With PBEsol+DMFT, we obtain for In5CoLa [P4/mmm, tetragonal] a Sommerfeld coefficient γ of 7.693 mJ/(mol K²). With PBEsol+DMFT, we obtain for BiNi4In4Sb3 [P-43m, cubic] a Sommerfeld coefficient γ of 10.96 mJ/(mol K²). With PBEsol+DMFT, we obtain for VTe2 [P6_3mc, hexagonal] (ε_biax = +0.75% in the (0001) plane) a Sommerfeld coefficient γ of 16.140 mJ/(mol K²). With PBEsol+DMFT, we obtain for NbW2TiO8 [Imm2, orthorhombic] a Sommerfeld coefficient γ of 17.77 mJ/(mol K²).